Calculated properties

According to DFT-r2SCAN, AgGeSiP3 (Cm) (at 600 K) has a frequency below which heat is carried (50%) of 39 cm-1 and a frequency below which heat is carried (90%) of 144 cm-1.

According to DFT-r2SCAN, the (10-10) surface of Sr3Ru(CN)3 (P63/m) (ending in N over Sr) has a tensile surface stress averaged over directions of -0.1 N/m.

At the r2SCAN + SOC level, holes in SrMgZnF6 (P-31c) (remark: The holes are so heavy that they may hop rather than move in bands, which the calculation assumes) shows a Seebeck coefficient at 300 K (doping 1e+18 per cm³) of 831 μV/K, a Seebeck coefficient at 300 K (doping 1e+19 per cm³) of 632 μV/K, a Seebeck coefficient at 300 K (doping 1e+20 per cm³) of 434 μV/K and a Seebeck coefficient at 300 K (doping 1e+21 per cm³) of 238 μV/K.

According to r2SCAN+rVV10, Ba$_{8}$HP$_{5}$ (I$\bar{4}$) has a volume of 32 Å³/atom.